Computed values

r2SCAN meta-GGA gives Zr4Te3Se (C2) a conventional cell volume (16 atoms) of 373.3 Å³.
r2SCAN meta-GGA gives cubic Sr2VMoO6 (Fm-3m) a conventional cell volume of 481.2 Å³, a number of formula units Z of 4 and a volume per atom of 12.03 Å³.